First-principles data

According to r2SCAN+rVV10 with HSE06 band edges, phosphorene on MgPSe3 (remark: this method failed a lab check: barrier for holes) has a hole barrier from the lower sheet into the upper of -1.211 eV.

At the r2SCAN+rVV10 with HSE06 band edges level, monolayer hafnium nitride bromide stacked on monolayer gallium selenide (remark: this method failed a lab check: barrier for holes) shows a hole barrier from the lower sheet into the upper of 0.665 eV.